Simulation summary

Task: estimate the hybrid DFT (HSE06) result for Cl6 Tl2 W1 (#139).
Answer: electronic permittivity 3.96, refractive index 1.99, birefringence 0.046, reflectance below the gap 0.110 and electronic polarisability 27.9 Å³ per formula unit

Task: estimate the r²SCAN+rVV10 result for InGaAsSb (P4/mmm) (at 1.5 GPa).
Answer: theoretical band gap 0.00 eV

Q: What does DFT (r2SCAN) give for FeRh6Ga5 (Cmmm)?
A: The bulk modulus is 215 GPa.

Q: What does r²SCAN+rVV10 with HSE06 band edges give for a Pd$_4$Se(001)/sodium iodide (100) Schottky contact (remark: this method failed a lab check: a barrier's change between two metals on one substrate)?
A: The electron barrier is 1.96 eV and the hole barrier is 2.50 eV.

Q: What does r²SCAN+rVV10 give for C30H18O6 (P-1)?
A: The elastic constant (C24) is -0.1 GPa, the elastic constant (C25) is 0.5 GPa, the elastic constant (C26) is -0.4 GPa, the elastic constant (C34) is 3.7 GPa, the elastic constant (C35) is -0.8 GPa and the elastic constant (C36) is -1.6 GPa.

Task: estimate the DFT (PBEsol) result for Cs1 F6 Mn1 (#166) (lattice fixed to that of CsReF$_6$) (remark: doubtful: the average over energy may be far from the value at the Fermi level itself, and can even change the other way).
Answer: density of states within about 0.2 eV of the Fermi level 0.977 states/eV per atom

Q: What does DFT (r2SCAN) give for Ga2 Mg1 Zn2 (#139)?
A: The mean Bader charge (Mg) is 1.58 e, the mean Bader charge (Zn) is -0.03 e and the mean Bader charge (Ga) is -0.75 e.

Task: estimate the r²SCAN+rVV10 with HSE06 band edges result for a selenium atom occupying a chlorine lattice site (Se$_\text{Cl}$) in iodine trichloride (#14) (atomic position 4e: 0.29, 0.08, 0.32).
Answer: unpaired electrons (charge +1) 0.00, unpaired electrons (charge 0) 1 and unpaired electrons (charge -1) 0.00

Task: estimate the r²SCAN+rVV10 result for Tl3Dy2SbTe6 (C2/m).
Answer: hole mass (at 3° from c) 0.23 m_e, hole mass (at 3° from the normal to the bc plane) 0.36 m_e and hole mass (along b) 0.43 m_e

Q: What does r²SCAN+rVV10 give for CrAsS4 (C2/m)?
A: The net moment is 0.44 μB per atom.

Q: What does DFT (r2SCAN) give for Ti5 Zn1 (#189)?
A: The volume is 16.6 Å³ per atom.

Task: estimate the RPA@PBEsol result for iron disilicide (#225) (remark: doubtful: it includes the strain energy of another functional's geometry).
Answer: energy of formation -0.10 eV per atom
Experiment gives FeSi2 (β-lebeauite, Cmce) a formation enthalpy of -19.4 kcal/mol (298 K).

Task: estimate the DFT (r2SCAN) result for Al2 Ba2 Zn1 (#71).
Answer: quadrupole coupling size (Zn) 23.1 MHz, highest NQR line (Zn) 6.34 MHz, field gradient Vzz (Al) 1.84 ×10²¹ V/m², field gradient's asymmetry (Al) 0.43, quadrupole coupling size (Al) 6.52 MHz and highest NQR line (Al) 1.89 MHz

Q: What does hybrid DFT (HSE06) give for Ag5 Bi1 S4 (#59)?
A: The theoretical band gap is 0.77 eV.

Task: estimate the r²SCAN+rVV10 with HSE06 band edges result for a PdHg(101)/zinc hexafluorostannate (11-20) Schottky contact (remark: this method failed a lab check: a barrier's change between two metals on one substrate).
Answer: electron barrier 0.172 eV and hole barrier 6.15 eV

Task: estimate the DFT (r2SCAN) result for Ca1 Ge1 Pd5 (#123).
Answer: volume 16.8 Å³ per atom

Task: estimate the DFT (r2SCAN) result for strontium nitrate (#43) (remark: signs depend on the cell's orientation).
Answer: second-harmonic coefficient (d31) -0.75 pm/V, second-harmonic coefficient (d33) 0.61 pm/V and second-harmonic coefficient (d32) 0.35 pm/V

Task: estimate the hybrid DFT (HSE06) result for Br6 Cd1 Co2 (#12).
Answer: theoretical band gap 3.73 eV

Task: estimate the DFT (r2SCAN) result for Nb3 Ti1 (#225).
Answer: density 7.60 g/cm³

Q: What does DFT (r2SCAN) give for Cu1 In1 Sn1 (#216)?
A: The absorption of a small sphere in water (400 to 700 nm) is 8.5 μm²/μm³ and the absorption of a small sphere in water (700 to 1350 nm) is 3.5 μm²/μm³.

Q: What does r²SCAN+rVV10 give for O1 Se1 V1 (#156)?
A: The bulk modulus is 54 GPa.

Q: What does DFT (r2SCAN) give for Ag4 Mg1 Sn2 Sr1 (#166)?
A: The mean Bader basin volume (Sr) is 20.2 Å³, the mean Bader basin volume (Mg) is 6.2 Å³, the mean Bader basin volume (Ag) is 24.5 Å³ and the mean Bader basin volume (Sn) is 27.4 Å³.

Q: What does HSE06 + spin-orbit coupling give for electrons in Bi4 I2 Ru1 (#87)?
A: The highest power factor over relaxation time (300 K) is 9.2 ×10¹⁰ W/(m K² s), the highest power factor over relaxation time (600 K) is 21 ×10¹⁰ W/(m K² s) and the highest power factor over relaxation time (900 K) is 30 ×10¹⁰ W/(m K² s).

Q: What does DFT (r2SCAN) give for Ir4 Na1 S8 (#8)?
A: The volume is 18.0 Å³ per atom.